[DFT-PBEsol] trigonal La3GeS2 (P-3m1, no. 164), Bi_Ge defect, 1 in 4: substitution energy = -0.22 eV
[hybrid DFT (HSE06)] trigonal InAlBP3 (P3m1, no. 156), S_P defect (next to 1 B), 1 in 27 (remark: doubtful: it includes the strain energy of another functional's geometry): substitution energy = 0.39 eV
[hybrid DFT (HSE06)] In10Sn4Bi (I4/m), Si substituting for In (8-fold site), 1 in 20 (remark: doubtful): substitution energy = 1.14 eV
[r2SCAN+D3(BJ)] trigonal niobium monosulfide (NbS) (P3m1, no. 156), Zr_Nb defect, 1 in 18: substitution energy = -1.40 eV
[DFT-PBEsol] Mn2CoAl (F-43m), Si substituting for Co, 1 in 8 (remark: doubtful): substitution energy = 0.69 eV
[DFT (LDA)] rhombohedral Tl3TeO3F3 (R3, no. 146), Cd_Tl defect (next to 3 F and 3 O), 1 in 9 (remark: doubtful: it includes the strain energy of another functional's geometry): substitution energy = -0.07 eV
[r2SCAN+rVV10] monoclinic In6NPAs4 (C2, no. 5), Cd_In defect (site 3 of 3), 1 in 24 (remark: doubtful: it includes the strain energy of another functional's geometry): substitution energy = 1.03 eV
[DFT-PBEsol] ReSeTe, As substituting for Se (site 1 of 2) in a sheet, 1 in 12: substitution energy = 1.01 eV
[hybrid DFT (HSE06)] hexagonal Sr7Ag3 (P63mc, no. 186), Au_Ag defect, 1 in 12: substitution energy = -1.03 eV
[DFT (r2SCAN)] tetragonal ZrNi2Si2 (I4/mmm, no. 139), Li_Ni defect, 1 in 10: substitution energy = 0.90 eV
[DFT (r2SCAN)] tetragonal iridium oxide (IrO2) (P42/mnm, no. 136), Ru_Ir defect, 1 in 8 (remark: doubtful): substitution energy = -0.83 eV
[DFT (r2SCAN)] orthorhombic Ba2HfOS3 (Immm, no. 71), As_S defect (next to 1 Hf), 1 in 15: substitution energy = 3.04 eV
[DFT-PBEsol] orthorhombic Ba5Ge2Bi (Fmmm, no. 69), Al_Ge defect, 1 in 8: substitution energy = 1.25 eV
[optB88-vdW] orthorhombic SrCuO2, Ag_Sr defect, 1 in 8 (remark: doubtful: it includes the strain energy of another functional's geometry): substitution energy = 5.66 eV
[MS0] orthorhombic strontium hafnate (Pnma, no. 62), Mn_Hf defect, 1 in 8 (remark: doubtful: it includes the strain energy of another functional's geometry): substitution energy = 5.14 eV
[PET-OMAD-S (machine-learned potential)] Sr4PSe2 (Cmcm), Te substituting for P, 1 in 6: substitution energy = -0.61 eV
[r2SCAN+rVV10] tetragonal RuIr3 (I4/mmm, no. 139), Pt_Ir defect (site 2 of 2), 1 in 24 (remark: doubtful): substitution energy = 0.29 eV
[DFT (r2SCAN)] triclinic WTi2VC4 (P-1, no. 2), Cr_W defect, 1 in 4: substitution energy = 0.24 eV
[MS2] NaAgF6 (R-3), Mg substituting for Na, 1 in 4 (remark: doubtful: it includes the strain energy of another functional's geometry): substitution energy = -3.52 eV
[DFT-PBEsol] rhombohedral Hf2CrMn3 (R-3m, no. 166), Fe_Mn defect, 1 in 12: substitution energy = -0.10 eV
[PET-OMat-S (machine-learned potential)] orthorhombic KCuS (Pnma, no. 62), I_S defect, 1 in 8: substitution energy = 1.35 eV
[DFT (LDA)] CaCo2SiP (I4mm), Ru substituting for Co, 1 in 10 (remark: doubtful: it includes the strain energy of another functional's geometry): substitution energy = 0.14 eV
[MACE-MPA-0 (machine-learned potential)] triclinic Ba2Ru7O18 (P-1, no. 2), Ge_O defect (site 3 of 9), 1 in 18: substitution energy = 2.27 eV
[r2SCAN+D3(BJ)] triclinic BaBi2F12 (P-1, no. 2), O_F defect (site 4 of 6), 1 in 24 (remark: doubtful): substitution energy = 3.33 eV
[DFT-PBEsol] tetragonal NiCu6Zn (P4/mmm, no. 123), Li_Cu defect (site 1 of 2), 1 in 24: substitution energy = -0.07 eV
[DFT (r2SCAN)] alpha2-trititanium aluminide, Au_Al defect, 1 in 6: substitution energy = 0.45 eV
[SevenNet-l3i5 (machine-learned potential)] orthorhombic Mg14ZrAl (Amm2, no. 38), Pb_Mg defect (site 5 of 7), 1 in 28: substitution energy = -0.06 eV
[DFT-PBEsol] tetragonal Ta2NbSi2 (P4/mbm, no. 127), W_Nb defect, 1 in 6: substitution energy = 0.83 eV
[DFT (r2SCAN)] Pb3Sn2SeTe4 (Cm), As substituting for Te (site 2 of 4), 1 in 12: substitution energy = 1.09 eV
[SevenNet-l3i5 (machine-learned potential)] orthorhombic TaNb2Mo3 (Cmmm, no. 65), Mn_Mo defect (next to 4 Mo and 4 Nb), 1 in 12: substitution energy = 0.71 eV
[r2SCAN+rVV10] monoclinic Ca3Ni2Sn4 (C2/m, no. 12), Al_Sn defect (9-fold site), 1 in 16: substitution energy = 0.36 eV
[hybrid DFT (HSE06)] SiGe (P-4m2), C substituting for Ge (next to 2 Ge and 2 Si), 1 in 32: substitution energy = 1.84 eV